First-principles data

r²SCAN predicts that AgGaGe$_2$P$_4$ (I$\bar{4}$2m) has a volume of the unit cell of 330.4 Å³ and a number of atoms in the cell of 16.

LDA gives CuPSe (Pnma) a volume of the unit cell of 224.5 Å³ and a number of atoms in the cell of 12.

r²SCAN predicts that BaCuSeF (P4/nmm) has a volume of the unit cell (Z = 2) of 163.4 Å³ and a volume per atom of 20.42 Å³.

MACE-MPA-0 (machine-learned potential) gives CaMg$_6$Pr (P$\bar{6}$m2) a volume of the unit cell (Z = 1) of 213.4 Å³ and a volume per atom of 26.68 Å³.

PBE0 predicts that Li4Se3S (P3m1) has a volume of the unit cell (8 atoms) of 148.7 Å³.

PET-OMat-S (machine-learned potential) predicts that SnGe2Si21 (Cm) has a volume of the unit cell (48 atoms) of 1017 Å³.

PET-MAD-S 1.6 (machine-learned potential) gives IrSn$_2$ (Fm$\bar{3}$m) a volume of the unit cell of 258.8 Å³ and a number of atoms in the cell of 12.

MACE-MPA-0 (machine-learned potential) predicts that InTaO$_4$ (indium orthotantalate) (Cmc2$_1$) (remark: doubtful: it relaxed to a cell whose proportions differ from the given one's by over 8%) has a volume of the unit cell (Z = 4) of 329.6 Å³.

HSE06 gives PbHg$_4$Se$_5$ (Imm2) a volume of the unit cell (20 atoms) of 627.4 Å³ and a volume per atom of 31.37 Å³.

PBEsol predicts that NaInAs (C2/m) has a volume of the unit cell of 294.9 Å³, a number of atoms in the cell of 12 and a volume per atom of 24.57 Å³.

PET-MAD-S 1.6 (machine-learned potential) predicts that GaIn$_3$PAs$_3$ (Amm2) has a volume of the unit cell of 421.3 Å³ and a number of formula units Z of 2.

r²SCAN predicts that SrRh(PO$_4$)$_2$ (C2/m) has a volume of the unit cell of 304.1 Å³ and a number of formula units Z of 2.